Computed values

1. interface of Y0.5Bi0.5Al0.25In0.75O3 with Sr0.5Ba0.5TiO3, strained to Sr0.5Ba0.5TiO3 (001): a dielectric-dependent hybrid + SOC (remark: this method failed a lab check: barrier for electrons) electron barrier from the first layer into the second -1.418 eV
2. SrHfO3/LaScO3 on KNbO3(001): a dielectric-dependent hybrid + SOC (remark: this method failed a lab check: barrier for electrons) electron barrier from the first layer into the second 0.419 eV
3. Si/Ge on Si0.5Ge0.5(110): HSE06 + SOC electron barrier from the first layer into the second 0.392 eV, hole barrier from the first layer into the second -0.819 eV, theoretical first layer's gap 0.975 eV, theoretical second layer's gap 0.548 eV; vs experimental value: the interface of Ge with Si: conduction band offset = 0.16 eV (Si's edge is the higher, average over several interfaces, amorphous or crystalline overlayers, photoemission); the interface of Si with Ge: valence band offset = 0.81 eV (Ge's edge is the higher, strained Ge on (001) Si)
4. AgNb0.25Sb0.75O3/LaAl0.75Sc0.25O3 on SrTiO3(001): a dielectric-dependent hybrid + SOC (remark: this method failed a lab check: barrier for electrons) electron barrier from the first layer into the second 3.485 eV
5. Zn0.5Cd0.5Se/Hg0.125Zn0.125Cd0.3125Mg0.4375Se on InP(001): HSE06 + SOC electron barrier from the first layer into the second 0.0362 eV, hole barrier from the first layer into the second 0.211 eV, theoretical first layer's gap 1.75 eV, theoretical second layer's gap 2.00 eV
6. In0.5Al0.5As0.9375Sb0.0625/InAs on AlP0.1875Sb0.8125(001): HSE06 + SOC electron barrier from the first layer into the second -0.603 eV, hole barrier from the first layer into the second -0.123 eV, theoretical first layer's gap 1.035 eV, theoretical second layer's gap 0.308 eV
7. interface of In0.5625Al0.0625Ga0.375As with Al0.9375In0.0625As, strained to InP (001): HSE06 + SOC electron barrier from the first layer into the second 0.643 eV, hole barrier from the first layer into the second 0.325 eV, theoretical first layer's gap 0.691 eV, theoretical second layer's gap 1.66 eV
8. Al0.625Ga0.375Sb/Al0.3125Ga0.6875Sb on GaSb(001): HSE06 + SOC electron barrier from the first layer into the second -0.181 eV, hole barrier from the first layer into the second -0.137 eV, theoretical first layer's gap 1.302 eV, theoretical second layer's gap 0.984 eV
9. AlP0.25Sb0.75/GaAs0.5Sb0.5 on InP(001): HSE06 + SOC electron barrier from the first layer into the second -0.293 eV, hole barrier from the first layer into the second -0.243 eV, theoretical first layer's gap 1.28 eV, theoretical second layer's gap 0.741 eV
10. interface of CdTe0.625S0.375 with CdTe0.125Se0.875, strained to Hg0.375Zn0.625Te (001): HSE06 + SOC electron barrier from the first layer into the second -0.285 eV, hole barrier from the first layer into the second 0.271 eV, theoretical first layer's gap 1.210 eV, theoretical second layer's gap 1.196 eV
11. AlAs0.6875P0.125Sb0.1875/Al0.25Ga0.75As0.8125Sb0.1875 on GaAs(001): HSE06 + SOC electron barrier from the first layer into the second 0.205 eV, hole barrier from the first layer into the second -0.382 eV, theoretical first layer's gap 1.545 eV, theoretical second layer's gap 1.369 eV
12. interface of In0.5625Ga0.4375As0.5625P0.4375 with In0.6875Ga0.3125As0.8125P0.1875, strained to InP (001): HSE06 + SOC electron barrier from the first layer into the second -0.203 eV, hole barrier from the first layer into the second -0.078 eV, theoretical first layer's gap 0.942 eV, theoretical second layer's gap 0.660 eV
13. interface of β-AlGa0.75In0.25O3 with β-AlGaO3, strained to β-AlGa0.75In0.25O3 (010): a dielectric-dependent hybrid + SOC electron barrier from the first layer into the second 0.480 eV, theoretical first layer's gap 5.796 eV, theoretical second layer's gap 6.210 eV
14. In0.625Ga0.375As0.375P0.625/GaAs on GaAs(001): HSE06 + SOC electron barrier from the first layer into the second 0.160 eV, hole barrier from the first layer into the second -0.133 eV, theoretical first layer's gap 1.278 eV, theoretical second layer's gap 1.304 eV
15. interface of Ga0.3125In0.6875As with In0.125Al0.8125Ga0.0625As0.625Sb0.375, strained to InP (001): HSE06 + SOC electron barrier from the first layer into the second 1.05 eV, hole barrier from the first layer into the second 0.0470 eV, theoretical first layer's gap 0.477 eV, theoretical second layer's gap 1.58 eV
16. interface of GaP0.4375As0.5625 with Ga0.6875Al0.3125As, strained to GaAs (110): HSE06 + SOC electron barrier from the first layer into the second 0.100 eV, hole barrier from the first layer into the second 0.028 eV, theoretical first layer's gap 1.591 eV, theoretical second layer's gap 1.719 eV
17. interface of Ga0.5In0.5As with AlSb0.5625As0.4375, strained to InP (110): HSE06 + SOC electron barrier from the first layer into the second 0.799 eV, hole barrier from the first layer into the second -0.044 eV, theoretical first layer's gap 0.644 eV, theoretical second layer's gap 1.399 eV
18. CdS0.375Se0.625/Hg0.375Mg0.625S on InP(110): HSE06 + SOC electron barrier from the first layer into the second 0.0837 eV, hole barrier from the first layer into the second 0.536 eV, theoretical first layer's gap 1.56 eV, theoretical second layer's gap 2.18 eV
19. interface of InSb with Mg0.75Cd0.25Te, strained to InSb (110): HSE06 + SOC (remark: this method failed a lab check: barrier for electrons) electron barrier from the first layer into the second 1.024 eV
20. interface of In0.25Al0.3125Ga0.4375N with Al0.75In0.25N, strained to ZnO (0001): HSE06 + SOC electron barrier from the first layer into the second 0.440 eV, theoretical first layer's gap 2.881 eV, theoretical second layer's gap 3.556 eV
21. interface of GaP0.875As0.125 with GaSb0.125P0.875, strained to GaP0.875As0.125 (001): HSE06 + SOC electron barrier from the first layer into the second -0.096 eV, hole barrier from the first layer into the second -0.344 eV, theoretical first layer's gap 2.149 eV, theoretical second layer's gap 1.709 eV
22. β-AlGaO3/β-Al1.5In0.5O3 on β-Ga2O3(001): a dielectric-dependent hybrid + SOC electron barrier from the first layer into the second -0.080 eV, theoretical first layer's gap 6.044 eV, theoretical second layer's gap 6.107 eV
23. interface of Mg0.3125Hg0.6875Se with Hg0.1875Mg0.8125S0.1875Se0.4375Te0.375, strained to CdSe (001): HSE06 + SOC electron barrier from the first layer into the second 1.198 eV, hole barrier from the first layer into the second 0.145 eV, theoretical first layer's gap 0.703 eV, theoretical second layer's gap 2.046 eV
24. interface of Ge with Ge0.9375Si0.0625, strained to Si (001): HSE06 + SOC electron barrier from the first layer into the second -0.0334 eV, hole barrier from the first layer into the second 0.0769 eV, theoretical first layer's gap 0.455 eV, theoretical second layer's gap 0.498 eV